DFT results

When the Ga$_2$CoFe$_4$ (11$\bar{2}$0) surface (R$\bar{3}$m, No. 166) is calculated with r2SCAN (remark: on (11−20), nearest to Co and Fe), the final-state energy for NH$_3$ dissociation onto adjacent sites (r2SCAN) is -0.80 eV.